Calculated properties

We ran PBEsol on Ga2Pt2TaSc (Pmc2_1) and found that its unit cell volume (12 atoms) is 193.2 Å³.
When CuVOTe (P4/nmm) is calculated with MACE-MPA-0 (machine-learned potential), the unit cell volume (8 atoms) is 135.8 Å³ and the volume per atom is 16.98 Å³.
When MoTa4HfAs6 (P3m1) is calculated with r²SCAN, the unit cell volume is 209.9 Å³ and the number of atoms in the cell is 12.
When AlNb2Ti (R-3m) is calculated with r²SCAN, the unit cell volume (hexagonal axes, 24 atoms) is 411.4 Å³.
We ran r²SCAN on ZnCu3Ni2 (P4mm) and found that its unit cell volume is 68.22 Å³, its number of formula units Z is 1 and its volume per atom is 11.37 Å³.
When Sc2B2SbP3 (Fmm2) is calculated with PET-OMat-S (machine-learned potential), the unit cell volume is 597.2 Å³ and the number of formula units Z is 4.
When Sn2RhRu3Fe2 (Amm2) is calculated with r²SCAN, the unit cell volume is 243.8 Å³ and the number of atoms in the cell is 16.
When Ga2NP (P3m1) is calculated with HSE06, the unit cell volume (Z = 2) is 124.7 Å³.
When NpSrLiO5 (C2/c) is calculated with r²SCAN, the unit cell volume (Z = 4) is 479.7 Å³.
When CsK3Au2As2 (Pm) is calculated with MACE-MPA-0 (machine-learned potential), the unit cell volume is 262.1 Å³, the number of atoms in the cell is 8 and the volume per atom is 32.76 Å³.
We ran HSE06 on CrLiSiO4 (Pnma) and found that its unit cell volume (28 atoms) is 267.4 Å³.
We ran LDA on cubic tantalum carbide and found that its unit cell volume (Z = 4) is 85.99 Å³ and its volume per atom is 10.75 Å³.
We ran LDA on Ru2ZrGe (P4/mmm) and found that its unit cell volume is 58.73 Å³ and its number of formula units Z is 1.
We ran r²SCAN on Tl2Fe3S4 (Ibam) and found that its unit cell volume is 779.8 Å³ and its number of atoms in the cell is 36.
We ran PET-OMATPES (a learned potential that was trained on r²SCAN), at its own relaxed structure and not DFT's on As2O5 (P212121) and found that its unit cell volume is 343.8 Å³ and its number of formula units Z is 4.
We ran r²SCAN on RbCuO (I4/mmm) and found that its unit cell volume is 523.2 Å³ and its number of atoms in the cell is 24.
When NaSb3O8 (P2) is calculated with r²SCAN, the unit cell volume is 140.2 Å³, the number of atoms in the cell is 12 and the volume per atom is 11.68 Å³.
When AuK2Br2Cl2 (Fmmm) is calculated with r²SCAN+rVV10, the unit cell volume is 850.6 Å³ and the number of formula units Z is 4.
When antiperovskite SnBa3O (Pm-3m) is calculated with BLYP, the unit cell volume (Z = 1) is 174.1 Å³.
When InRuZr6Si (P-6) is calculated with HSE06, the unit cell volume is 186.7 Å³ and the number of atoms in the cell is 9.
We ran PBE on PdSr (Cmcm) and found that its unit cell volume (Z = 4) is 222.7 Å³.
When CoP3 (Im-3) is calculated with revPBE+D3, the unit cell volume (Z = 8) is 437.4 Å³.
When PtHfSi (P6_3mc) is calculated with HSE06, the unit cell volume is 101.0 Å³, the number of atoms in the cell is 6 and the volume per atom is 16.83 Å³.
We ran r²SCAN on Fe2Eu2Ge2C (C2/m) and found that its unit cell volume (Z = 2) is 253.4 Å³.